- Pb3SnTe4 (space group P4/mmm, #123), Zn interstitial (Zn_i): r²SCAN+rVV10 (remark: with the framework broken) binding energy of one added Zn atom -1.06 eV